Calculated properties

HSE06 hybrid DFT run on ordered AgGa0.5Al0.5Se2 (space group I-4, no. 82), nitrogen at the selenium position (NSe) finished: (0/1−) defect level above the top of the valence band = 0.18 eV, (0/1−) defect level below the bottom of the conduction band = 1.71 eV
HSE06 hybrid DFT run on Ba4SeS3 (space group Cmmm), interstitial Se (remark: further charges may be stable) finished: (2+/0) defect level above the top of the valence band = 0.67 eV, (2+/0) defect level below the bottom of the conduction band = 2.33 eV
r2SCAN+rVV10 with HSE06 band edges run on CdInPS (space group R3m), Y on Cd's site finished: (1+/0) defect level above the top of the valence band = 1.56 eV, (1+/0) defect level below the bottom of the conduction band = 0.01 eV
HSE06 hybrid DFT run on AlB3Ba3O9 (space group R-3, no. 148), missing boron atom (VB) finished: (2+/1+) defect level above the top of the valence band = 0.46 eV, (2+/1+) defect level below the bottom of the conduction band = 5.88 eV, (1+/1−) defect level above the top of the valence band = 1.89 eV, (1+/1−) defect level below the bottom of the conduction band = 4.45 eV, (1−/3−) defect level above the top of the valence band = 3.14 eV, (1−/3−) defect level below the bottom of the conduction band = 3.20 eV
r2SCAN+rVV10 with HSE06 band edges run on SrCaTeSe (space group R3m), Fe on Ca's site finished: (1+/0) defect level above the top of the valence band = 0.49 eV, (1+/0) defect level below the bottom of the conduction band = 1.92 eV, (0/1−) defect level above the top of the valence band = 1.74 eV, (0/1−) defect level below the bottom of the conduction band = 0.67 eV
HSE06 hybrid DFT run on petedunnite (CaO6Si2Zn) (space group C2/c, no. 15), fluorine at the oxygen position (FO), site 8f at 0.14 0.25 0.68 finished: (1+/1−) defect level above the top of the valence band = 5.20 eV, (1+/1−) defect level below the bottom of the conduction band = 0.97 eV
r2SCAN with HSE06 band edges run on dolomite-type B2MgO6Sn, missing magnesium atom (VMg) (remark: further charges may be stable) finished: (1−/2−) defect level above the top of the valence band = 2.25 eV, (1−/2−) defect level below the bottom of the conduction band = 3.59 eV
HSE06 hybrid DFT run on Ba3BrInSe4 (space group I4/mcm, no. 140), bromine antisite on the selenium site (BrSe) finished: (1+/1−) defect level above the top of the valence band = 2.44 eV, (1+/1−) defect level below the bottom of the conduction band = 0.71 eV
r2SCAN with HSE06 band edges run on BaGa2Ge2O8 (space group P21/c), Ba vacancy finished: (1−/2−) defect level above the top of the valence band = 2.29 eV, (1−/2−) defect level below the bottom of the conduction band = 3.03 eV
HSE06 hybrid DFT run on K3Ge(OH)S3·H2O (space group P-1, no. 2), aluminum at the germanium position (AlGe) (remark: further charges may be stable) finished: (0/1−) defect level above the top of the valence band = 1.06 eV, (0/1−) defect level below the bottom of the conduction band = 3.21 eV
r2SCAN+rVV10 with HSE06 band edges run on titanium trisulfide (space group P2_1/m, no. 11), hydrogen at an interstitial site (H_i) finished: (1+/0) defect level above the top of the valence band = 1.00 eV, (1+/0) defect level below the bottom of the conduction band = 0.08 eV
HSE06 hybrid DFT run on HfZrO4 (space group Pc), Ga on Hf's site next to Sc on Hf's site, an ordered alloy (remark: Ga_Hf–Sc_Hf(-4) can rearrange into a lower defect; some electrons of Ga_Hf–Sc_Hf(-4) may be the host's own; the host may rearrange around Ga_Hf–Sc_Hf(-4)) finished: (2−/4−) defect level above the top of the valence band = 5.40 eV, (2−/4−) defect level below the bottom of the conduction band = 0.18 eV
r2SCAN with HSE06 band edges run on Al2Cu3GaSe6 (space group C2, no. 5), iron at the copper position (FeCu), site 2a at 0 0 0 finished: (1+/0) defect level above the top of the valence band = 1.05 eV, (1+/0) defect level below the bottom of the conduction band = 0.86 eV
HSE06 hybrid DFT run on N5Si3Y (space group P2_12_12_1, no. 19), missing nitrogen atom (VN), site 4a at 0.18 0.7 0.7 (remark: further charges may be stable) finished: (3+/1+) defect level above the top of the valence band = 1.30 eV, (3+/1+) defect level below the bottom of the conduction band = 3.85 eV, (1+/1−) defect level above the top of the valence band = 3.60 eV, (1+/1−) defect level below the bottom of the conduction band = 1.55 eV, (1−/3−) defect level above the top of the valence band = 4.86 eV, (1−/3−) defect level below the bottom of the conduction band = 0.28 eV
DD-RSH-CAM run on lanthanum borogermanate stillwellite (space group P3_1, no. 144), germanium antisite on the lanthanum site (GeLa) finished: (1+/1−) defect level above the top of the valence band = 3.21 eV, (1+/1−) defect level below the bottom of the conduction band = 4.72 eV
HSE06 hybrid DFT run on Cu2CdSiTe2Se2 (space group Fmm2), F on Te's site (remark: further charges may be stable) finished: (1+/1−) defect level above the top of the valence band = 1.16 eV, (1+/1−) defect level below the bottom of the conduction band = 0.02 eV
HSE06 hybrid DFT run on o-hafnia (space group Pca2_1, no. 29), magnesium–zirconium defect pair (MgHf–ZrHf) finished: (0/2−) defect level above the top of the valence band = 1.38 eV, (0/2−) defect level below the bottom of the conduction band = 4.71 eV
r2SCAN+rVV10 with HSE06 band edges run on Mg2HgZnSe4 (space group I-42m), Hg vacancy finished: (1−/2−) defect level above the top of the valence band = 1.32 eV, (1−/2−) defect level below the bottom of the conduction band = 0.81 eV
r2SCAN with HSE06 band edges run on AgZn2GaO4 (space group I-42m), Li on Zn's site finished: (0/1−) defect level above the top of the valence band = 1.09 eV, (0/1−) defect level below the bottom of the conduction band = 0.55 eV
HSE06 hybrid DFT run on C-type lanthana, carbon at the oxygen position (CO) finished: (1−/2−) defect level above the top of the valence band = 3.73 eV, (1−/2−) defect level below the bottom of the conduction band = 1.21 eV
HSE06 hybrid DFT run on CaAlTaO5 (space group C2/c), Ta vacancy finished: (3−/5−) defect level above the top of the valence band = 3.24 eV, (3−/5−) defect level below the bottom of the conduction band = 2.31 eV
HSE06 hybrid DFT run on double perovskite Ba2DyO6Sb, nitrogen at the oxygen position (NO) (remark: 4f levels left out) finished: (1+/0) defect level above the top of the valence band = 1.24 eV, (1+/0) defect level below the bottom of the conduction band = 4.39 eV, (0/1−) defect level above the top of the valence band = 2.17 eV, (0/1−) defect level below the bottom of the conduction band = 3.47 eV
r2SCAN with HSE06 band edges run on theta-aluminum oxide, sulfur at the oxygen position (SO), site 4i at 0.16 0 0.61 (remark: further charges may be stable) finished: (4+/2+) defect level above the top of the valence band = 0.66 eV, (4+/2+) defect level below the bottom of the conduction band = 5.90 eV, (2+/1+) defect level above the top of the valence band = 1.15 eV, (2+/1+) defect level below the bottom of the conduction band = 5.42 eV, (1+/0) defect level above the top of the valence band = 1.36 eV, (1+/0) defect level below the bottom of the conduction band = 5.21 eV
r2SCAN with HSE06 band edges run on SrLaGaO4 (space group I4mm), Zr on La's site (remark: further charges may be stable) finished: (1+/0) defect level above the top of the valence band = 4.23 eV, (1+/0) defect level below the bottom of the conduction band = 0.56 eV
HSE06 hybrid DFT run on HgNa2O2 (space group I4/mmm, no. 139), chlorine at the oxygen position (ClO) finished: (1+/0) defect level above the top of the valence band = 2.01 eV, (1+/0) defect level below the bottom of the conduction band = 0.95 eV, (0/1−) defect level above the top of the valence band = 2.49 eV, (0/1−) defect level below the bottom of the conduction band = 0.47 eV
r2SCAN+rVV10 with HSE06 band edges run on ordered Mg0.2Cd0.8S (space group R3m, no. 160), lithium at the cadmium position (LiCd), site 3a at 0 0 0.8 finished: (0/1−) defect level above the top of the valence band = 0.42 eV, (0/1−) defect level below the bottom of the conduction band = 1.97 eV
HSE06 hybrid DFT run on pseudowollastonite-type BaGeO3 (space group C2/c), Sb on Ge's site, site 8f at 0.12 0.46 0.25 finished: (1+/0) defect level above the top of the valence band = 3.14 eV, (1+/0) defect level below the bottom of the conduction band = 2.28 eV, (0/1−) defect level above the top of the valence band = 3.47 eV, (0/1−) defect level below the bottom of the conduction band = 1.94 eV
r2SCAN+rVV10 with HSE06 band edges run on tin(II) hydrogen phosphate (space group P2_1/c, no. 14), missing oxygen atom (VO), site 4e at 0.49 0.08 0.77 (remark: further charges may be stable) finished: (2+/0) defect level above the top of the valence band = 1.27 eV, (2+/0) defect level below the bottom of the conduction band = 3.18 eV
r2SCAN with HSE06 band edges run on ordered PbZr0.2Ti0.8O3 (space group Cmm2, no. 35), europium at the lead position (EuPb), site 4e at 0 0.2 -0.01 finished: (1+/0) defect level above the top of the valence band = 1.62 eV, (1+/0) defect level below the bottom of the conduction band = 1.59 eV
HSE06 hybrid DFT run on AgAuF4 (space group I4/mcm), O on F's site finished: (0/1−) defect level above the top of the valence band = 2.06 eV, (0/1−) defect level below the bottom of the conduction band = 0.60 eV
HSE06 hybrid DFT run on K2Te (space group Fm-3m), I on Te's site finished: (1+/0) defect level above the top of the valence band = 2.85 eV, (1+/0) defect level below the bottom of the conduction band = 0.14 eV
HSE06 hybrid DFT run on ZnGa2SiAs4 (space group I-42m), interstitial H finished: (1+/1−) defect level above the top of the valence band = 0.86 eV, (1+/1−) defect level below the bottom of the conduction band = 0.82 eV